According to r²SCAN, V6CrNi [#65] (remark: metallic, and in good metals electrons carry most of the heat) has a B/G of 3.46, a vl of 6.33 km/s, a transverse sound velocity of 2.89 km/s, a mean sound velocity vm of 3.26 km/s, a Debye characteristic temperature of 418 K and an amorphous limit of the lattice thermal conductivity of 1.2 W m⁻¹ K⁻¹. At the r²SCAN level, ScFe4B2 [Cmmm] (remark: metallic, and in good metals electrons carry most of the heat) shows a B/G of 1.89, a vl of 6.66 km/s, a transverse sound velocity of 3.71 km/s, a mean sound velocity vm of 4.13 km/s, a Debye characteristic temperature of 556 K and an amorphous limit of the lattice thermal conductivity of 1.6 W m⁻¹ K⁻¹. According to r²SCAN, Pt5ZnBi [#123] (remark: metallic, and in good metals electrons carry most of the heat) has a B/G of 3.06, a vl of 3.88 km/s, a transverse sound velocity of 1.85 km/s, a mean sound velocity vm of 2.08 km/s, a Debye characteristic temperature of 239 K and an amorphous limit of the lattice thermal conductivity of 0.63 W m⁻¹ K⁻¹. According to r²SCAN+U, Ba2V3O8(OH) [#11] has a B/G of 2.07, a vl of 5.40 km/s, a transverse sound velocity of 2.93 km/s, a mean sound velocity vm of 3.27 km/s, a Debye characteristic temperature of 406 K and an amorphous limit of the lattice thermal conductivity of 1.1 W m⁻¹ K⁻¹. According to r²SCAN, WCr4Al [F-43m] (remark: metallic, and in good metals electrons carry most of the heat) has a B/G of 2.22, a vl of 6.62 km/s, a transverse sound velocity of 3.51 km/s, a mean sound velocity vm of 3.92 km/s, a Debye characteristic temperature of 501 K and an amorphous limit of the lattice thermal conductivity of 1.4 W m⁻¹ K⁻¹. At the r²SCAN level, La2Ni3Zn [#69] (remark: metallic, and in good metals electrons carry most of the heat) shows a B/G of 7.30, a vl of 3.67 km/s, a transverse sound velocity of 1.25 km/s, a mean sound velocity vm of 1.42 km/s, a Debye characteristic temperature of 156 K and an amorphous limit of the lattice thermal conductivity of 0.47 W m⁻¹ K⁻¹. At the r²SCAN level, Ti2MoIr [Fm-3m] (remark: metallic, and in good metals electrons carry most of the heat) shows a B/G of 2.41, a vl of 5.69 km/s, a transverse sound velocity of 2.94 km/s, a mean sound velocity vm of 3.29 km/s, a Debye characteristic temperature of 397 K and an amorphous limit of the lattice thermal conductivity of 1.1 W m⁻¹ K⁻¹. At the r²SCAN level, AgAuTeS3 [#11] shows a B/G of 2.09, a vl of 2.97 km/s, a transverse sound velocity of 1.61 km/s, a mean sound velocity vm of 1.79 km/s, a Debye characteristic temperature of 187 K and an amorphous limit of the lattice thermal conductivity of 0.42 W m⁻¹ K⁻¹.